Calculations on Bi₂S₃(100) [Pnma] on YNiBi(110) [F4̄3m] with r2SCAN+rVV10 yield a work of separation of 1.33 J/m² and a shortest distance across of 2.26 Å.
With r2SCAN+rVV10, we obtain for K₂PtS₂(011) [Immm] on La₂O₃(011̄1) [P3̄m1] a work of separation of 0.452 J/m², a shortest distance across of 2.53 Å and an interface dipole of -0.568 eV.
With r2SCAN+rVV10, we obtain for Ti₂N(110) [P4₂/mnm] on La₂SiO₅(010) [P2₁/c], coincidence cell 2 (remark: this method failed a lab check: work of separation) a work of separation of 1.49 J/m².
Calculations on HfTe₅(010) [Cmcm] on YMg(100) [Pm3̄m] with r2SCAN+rVV10 yield a work of separation of 1.26 J/m², a shortest distance across of 2.65 Å and a contact potential of 0.87 eV.